Simulation summary

formula & space group & method & result \\
\hline
Al$_4$GeSb$_2$Te & I$\bar{4}$2m & DFT (r2SCAN) & unit cell volume (16 atoms) 450.0 Å³ \\
Sc$_2$ZrTiIn$_2$ & P$\bar{3}$m1 & PET-OMat-S (machine-learned potential) & unit cell volume 131.6 Å³; number of formula units Z 1 \\